We ran r²SCAN on SrMn2O4 (I41/a) and found that its unit cell volume is 348.6 Å³, its number of atoms in the cell is 28 and its volume per atom is 12.45 Å³.